Al4GaPAs4 [R3m] | PET-MAD-S 1.6 (machine-learned potential) | conventional cell volume (hexagonal axes): 671.8 Å³ | number of formula units Z: 3
InGa3Se4 [Pm-3m, No. 221] | MACE-MPA-0 (machine-learned potential) | unit cell volume: 183.3 Å³ | number of formula units Z: 1
GeSiO4 [Pc] | DFT (r2SCAN) | volume of the conventional unit cell: 184.9 Å³ | number of atoms in the cell: 12
double perovskite bismuth nickel manganese oxide [P2_1/c, No. 14] | r2SCAN+U | unit-cell volume (20 atoms): 232.0 Å³
YGe2SbTe5 [P3m1, No. 156] | DFT (LDA) | unit-cell volume (9 atoms): 259.5 Å³ | volume per atom: 28.84 Å³
CsMgBi [P4/nmm] | DFT-PBEsol | cell volume (6 atoms): 224.3 Å³ | volume per atom: 37.38 Å³
magnesium cobaltite (MgCo2O4) [Cmcm, No. 63] | PET-OMat-S (machine-learned potential) | unit cell volume: 245.2 Å³ | number of formula units Z: 4
K4Ge(P2S6)2 [C2/c, No. 15] | LAK | cell volume: 2213 Å³ | number of atoms in the cell: 84